First-principles data

Q: What does r²SCAN give for ScCu2Zn2 (I4/mmm)?
A: The interband imaginary permittivity ε″ at 3 eV is 11 and the interband imaginary permittivity ε″ at 5 eV is 5.3.

Q: What does r2SCAN+rVV10 give for Ba2ZrTe2S2 (I4/mmm)?
A: The cell volume per atom is 31 Å³/atom.

Q: What does AM05 give for the (11-20) surface of NaTl2CrCl6 (P-3m1) (13.8 Å film) (remark: doubtful: it includes the strain energy of another functional's geometry)?
A: The E_surf is 0.1 J/m^2.

Q: What does r2SCAN+rVV10 give for Ba2ZnSe3 (Pnma)?
A: The single-axis rms displacement u_rms (Ba, 0 K) is 0.040 Å, the single-axis rms displacement u_rms (Zn, 0 K) is 0.048 Å and the single-axis rms displacement u_rms (Se, 0 K) is 0.045 Å.

Task: estimate the r²SCAN result for Sr2Ir3CuAs4 (P-4m2).
Answer: electronic density of states at the Fermi level N(EF) 0.53 per eV per atom

Task: estimate the r2SCAN+rVV10 result for Hg3CdSe4 (Pmn21).
Answer: cell volume per atom 29 Å³/atom

Q: What does GGA-PBEsol give for Rb2CrBr4 (No. 139) (fixed Rb2CrCl4 cell) (remark: without LO-TO splitting)?
A: The highest optical phonon frequency at Γ is 286 cm⁻¹.

Task: estimate the HSE06 result for a titanium interstitial (Ti_i) in glassy Si3N4 (arithmetic mean over sites) (remark: this method missed its lab check in oxides; a learned potential made the glass).
Answer: vertical trap level above the valence band edge for q = +3 → +2 1.82 eV, vertical transition level (+3 → +2), depth below the conduction band minimum 2.39 eV, vertical trap level above the valence band edge for q = +2 → +3 -0.02 eV, vertical transition level (+2 → +3), depth below the conduction band minimum 4.23 eV, vertical trap level above the valence band edge for q = +1 → +2 0.72 eV and vertical transition level (+1 → +2), depth below the conduction band minimum 3.48 eV

Task: estimate the HSE06 result for RbLiZnTe2 (I-4m2).
Answer: calculated min. direct gap 2.50 eV, calculated E_gap with SO coupling 2.22 eV and calculated min. direct gap (incl. SOC) 2.22 eV

Q: What does r2SCAN with HSE06's shift give for glassy Se-As-In (35 at.% As and 17 at.% In, balance Se) (remark: a learned potential made the glass; this method failed a lab check: Tauc gap, between like materials)?
A: The calculated Tauc optical gap is 1.285 eV.

Task: estimate the r2SCAN shifted to the HSE06 gap result for La2CrTaN5 (No. 4).
Answer: refractive index nb at 589 nm 2.95, n at 589 nm along the indicatrix axis 4° from the crystallographic c axis 3.17 and n(589 nm) nearly ⊥ bc 3.67

Q: What does r²SCAN give for FeGaB (No. 47)?
A: The calculated energy gap is 0.0 eV.

Task: estimate the MACE-MPA-0 (machine-learned potential) result for Ba2AlTaO6 (Fm-3m).
Answer: frequency of the lowest Γ-point optical mode (negative values denote imaginary frequencies) 132.9 cm⁻¹

Task: estimate the GGA-PBEsol result for Zr3Ni2Ga (No. 123).
Answer: cell volume per atom 17 Å³/atom

Task: estimate the r2SCAN+U result for MgMnUO6 (No. 102).
Answer: E_VBM − E_VBM(opposite spin) 0.05 eV and absolute difference between majority- and minority-spin CBM energies 0.55 eV

Q: What does r2SCAN+rVV10 give for CsAgScCl6 (No. 5)?
A: The magnetic moment per atom is 0.1 Bohr magnetons per atom.

Task: estimate the r2SCAN with HSE06 band edges result for an oxygen vacancy (V_O) in tin(IV) selenite (No. 14) (at (0.28, 0.16, 0.2), Wyckoff 4e, for the growth condition that minimizes the defect's E_f).
Answer: midgap formation energy 1.69 eV

Q: What does r²SCAN give for Hf2NiRuSb2 (I-42d) (at 300 K)?
A: The cutoff frequency for 50% of the phonon heat transport is 61 cm⁻¹ and the cutoff frequency for 90% of the phonon heat transport is 143 cm⁻¹.

Task: estimate the r2SCAN+rVV10 result for the LaB6 (111) (Pm-3m)/SrHg (111) (Pm-3m) interface.
Answer: interface separation energy 1.48 J/m^2, shortest interatomic distance across the interface 2.87 Å and junction contact potential 1.55 eV

Q: What does HSE06 + SOC give for conduction electrons in RbLiS (No. 129)?
A: The S (900 K, doping 1e+18 cm⁻³) is -500 μV K⁻¹, the S (900 K, doping 1e+19 cm⁻³) is -304 μV K⁻¹ and the S (900 K, doping 1e+20 cm⁻³) is -131 μV K⁻¹.

Q: What does r2SCAN+rVV10 give for BaCaN (P3m1)?
A: The interband imaginary permittivity ε″ at 3 eV is 6.8 and the interband imaginary permittivity ε″ at 5 eV is 2.8.

Task: estimate the GGA-PBEsol result for BaZn3In (No. 107).
Answer: C33 58.69 GPa, C44 18.54 GPa, νH 0.342, polycrystalline longitudinal sound velocity 3.332 km/s, vt (polycrystal) 1.632 km/s and θD from the mean sound velocity 191.9 K

Task: estimate the PBEsol+DMFT result for Al substituting for Pt in A15 V3Pt (Pm-3n) (25% Al).
Answer: max. long-lived d moment (PM state) 0.283 μB and largest instantaneous d-electron local moment 1.910 μB

Q: What does r2SCAN+rVV10 with HSE06 band edges give for antimony replacing tin (Sb_Sn) in Sn2TeSe6 (No. 12)?
A: The zero-phonon line for hole capture in charge state -1 is 0.30 eV, the relaxation energy for hole capture in charge state -1 is 0.20 eV, the mean energy of the phonons coupled to hole capture by a centre of charge -1 is 17 meV, the lower-bound Huang-Rhys factor for capture of a hole by the defect with charge -1 is 11.5 and the ΔEb (classical, nonradiative hole capture, q = -1) is 0.01 eV.

Q: What does r²SCAN give for Pd8Zn2In (No. 12)?
A: The electronic density of states at the Fermi level N(EF) is 0.34 per eV per atom.

Task: estimate the r²SCAN result for L1₂-ordered Pt3Ag (under uniaxial strain of +1% in the [110] direction) (remark: doubtful).
Answer: DOS near EF (about ±0.2 eV) 0.891 states/eV per atom

Task: estimate the r²SCAN result for HfZrBi (No. 62).
Answer: intraband plasma frequency 2.77 eV, Fermi velocity vF (rms) 3.51 ×10⁵ m/s, bulk resistivity × electron mean free path 23.7 ×10⁻¹⁶ Ω m², lowest plasma frequency ωp 2.34 eV, plasma frequency along the direction where it is highest 3.22 eV and ρ0λ along the best axis 17.9 ×10⁻¹⁶ Ω m²

Q: What does GGA-PBEsol give for Lu4Te3S2O2 (No. 5)?
A: The directional harmonic mean hole mass ⟨1/mh*⟩⁻¹ is 0.235 m_0.

Task: estimate the r2SCAN+rVV10 with HSE06 band edges result for a selenium antisite on the zinc site (Se_Zn) in ordered ZnTe0.5Se0.5 (No. 115) (growth conditions giving the lowest defect formation energy) (remark: further charges may be stable).
Answer: midgap formation energy 2.18 eV

Q: What does r²SCAN give for Li2Pb3HfS6 (No. 12)?
A: The cell volume per atom is 23 Å³/atom.

Q: What does LDA give for Cu24Al7Sb (No. 221)?
A: The bulk elastic modulus is 164 GPa.

Task: estimate the r2SCAN+D3(BJ) result for a neutral tantalum vacancy (V_Ta) (site 1 of 4) in Ta5MoN6 (No. 174) (36-atom host supercell).
Answer: DOS near EF (about ±0.4 eV) 0.182 states/eV per atom